1. Na3TaP2 (space group Ibam): r²SCAN+rVV10 unit-cell volume (Z = 4) 536.9 Å³, volume per atom 22.37 Å³
2. rhombohedral CdCN2 (space group R3): r²SCAN+rVV10 unit-cell volume (hexagonal axes) 484.2 Å³, number of formula units Z 9
3. hexagonal CuYbP (space group P63/mmc): r2SCAN unit-cell volume 105.3 Å³, number of formula units Z 2, volume per atom 17.55 Å³
4. cubic Sr2Ge (space group Fm-3m): PET-OMAD-S (machine-learned potential) unit-cell volume (Z = 4) 432.0 Å³
5. KAu11Ga20 (space group P4mm): r²SCAN+rVV10 unit-cell volume 609.3 Å³, number of formula units Z 1
6. trigonal Bi2Hg3 (space group P-3m1): PET-OMat-S (machine-learned potential) unit-cell volume (5 atoms) 151.1 Å³
7. V2Pt3Zn (space group P4/mmm): r2SCAN unit-cell volume (6 atoms) 84.65 Å³
8. orthorhombic AlGa (space group Aem2): PBE unit-cell volume 160.3 Å³, number of formula units Z 4
9. cubic Ba4N2S (space group Fd-3m): PET-OMAD-S (machine-learned potential) unit-cell volume (56 atoms) 1720 Å³
10. Ni6AlSn (space group P4/mmm): r2SCAN unit-cell volume 94.16 Å³, number of formula units Z 1
11. monoclinic ordered AsSbSe0.5Te2.5 (space group Cm): LDA unit-cell volume (20 atoms) 570.0 Å³, volume per atom 28.50 Å³
12. Rb9In5As8 (space group Ccce): r²SCAN+rVV10 unit-cell volume 2946 Å³, number of formula units Z 4
13. YSc3GaN5 (space group R3m): PET-OMat-S (machine-learned potential) unit-cell volume (hexagonal axes) 354.1 Å³, number of atoms in the cell 30, volume per atom 11.80 Å³
14. rhombohedral TiBaO3: PBEsol+U (remark: doubtful) unit-cell volume (hexagonal axes, 15 atoms) 191.4 Å³
15. monoclinic Nb2Cd3O8 (space group C2/m): MACE-MPA-0 (machine-learned potential) unit-cell volume (Z = 2) 394.6 Å³, volume per atom 15.18 Å³
16. L21 AlHfPd2: r²SCAN+D3 unit-cell volume 256.6 Å³, number of formula units Z 4